Simulation summary

| Compound | Space group | Functional | Remark | Result |
|---|---|---|---|---|
| ordered WAl0.5Ga0.5S4 | Cm, monoclinic | HSE06 | - | unit cell volume 459.5 Å³; number of atoms in the cell 24 |
| ordered Mg0.5Cd0.5CoO2 | R3m, rhombohedral | SevenNet-l3i5 (machine-learned potential) | not the ground state | unit cell volume (hexagonal axes) 318.3 Å³; number of atoms in the cell 24 |